First-principles data

wurtzite LiBr (P63mc), (10-10) surface, 10.7 Å film; PBEsol; E_vac − E_VBM 7.09 eV
RbPrO2 (R-3m, no. 166); PBEsol+U+SOC; largest local magnetic moment (spin contribution) 1.864 Bohr magnetons; largest magnitude of the atomic orbital moment μ_L 1.013 Bohr magnetons
C15H13BrN2 (P-1); r2SCAN+rVV10; 2p-projected electron count per C site in the occupied bands 2.8; carbon 2p band centre (filled states only, valence band top at zero) -4.85 eV; 1s-projected electron count per H site in the occupied bands 0.7; hydrogen 1s band centre (filled states only, valence band top at zero) -5.61 eV; 2p-projected electron count per N site in the occupied bands 3.5; nitrogen 2p band centre (filled states only, valence band top at zero) -4.39 eV
Tl2CdSnTe4 (I-42m, no. 121), 300 K; r2SCAN+rVV10; κ_L along a in a single 100 nm grain 0.22 W/(m·K); b-axis lattice thermal conductivity of a single 100 nm grain 0.22 W/(m·K); c-axis lattice thermal conductivity of a single 100 nm grain 0.55 W/(m·K)
Sc4Bi2PSe (P4/mmm, no. 123); HISS; elastic stiffness c33 179.3 GPa; elastic stiffness c44 40.27 GPa; polycrystalline Poisson's ratio ν (Hill average) 0.236; longitudinal sound speed in the polycrystalline material 4.870 km s⁻¹; aggregate shear-wave velocity V_S 2.864 km s⁻¹; Debye temperature from elastic wave velocities 331.2 K
Ti5Si2Bi (I4/mcm, no. 140); r2SCAN; average Bader volume of Ti 12.5 Å³; average Bader volume of Si 21.1 Å³; average Bader volume of Bi 30.6 Å³
NiSnO3 (R-3, no. 148), [11-20] axis strained uniaxially by -1.5%; PBEsol; mean atomic volume 11.0 Å^3/atom
ErBi (Fm-3m, no. 225); r2SCAN+rVV10; intraband plasma frequency 2.39 eV; root mean square (RMS) electron velocity on the Fermi surface 7.57 ×10⁵ m/s; ρλ 66.8 ×10⁻¹⁶ Ω m²
C8H12CoN2O4S (Pmc21); r2SCAN+rVV10; local magnetic moment on Co 2.55 Bohr magnetons
TaNbW2 (P2/m, no. 10); PBEsol; mean atomic volume 16.5 Å^3/atom
tetragonal SrHfO3 (I4/mcm, no. 140), biaxial ε_∥ = +1.5%, (110) plane; PBEsol; lowest zone-center optical phonon frequency (negative if imaginary) -71.58 1/cm; mean electronic dielectric constant ε_∞ 4.485; zero-frequency electronic refractive index (directional average) 2.118
TaNb2W2Mo(010) surface (Cmmm, no. 65), slab thickness = 11.4 Å; PBEsol; specific surface energy 2.90 J m-2
Rh6Sn5B2 (P-62m, no. 189); r2SCAN+SOC (remark: The undoped crystal's own electrons and holes change the coefficient by 10 μV/K or more up to 10²¹ per cm³ at 300 K, up to 10²¹ at 600 K and up to 10²¹ at 900 K, and the second set's often at heavier doping and lower temperature too. Those values hang on the overlap, and on giving electrons and holes the same relaxation time. r2SCAN can close a real gap. HSE06 gives these bands no gap); intrinsic S at 300 K 3 uV/K; intrinsic S at 600 K 3 uV/K; intrinsic S at 900 K 1 uV/K
amorphous Si44.3N49.5H6.2 (at.%, ρ = 2.8 g/cm³); r2SCAN+rVV10 (remark: a learned potential made the glass; this method failed its lab check; its conductivities tend to be low); k_AF (T = 300 K) 1.25 W/(m·K); thermal diffusivity a (T = 300 K) 0.621 mm²/s
SrFeO2Br (C2/m, no. 12); r2SCAN+U; energy above the convex hull 19 meV per atom; ρ 4.43 g/cm3
Co2Pt3Cu2 (R3m, no. 160); PBEsol (remark: doubtful); magnetic moment per atom 0.07 μ_B/atom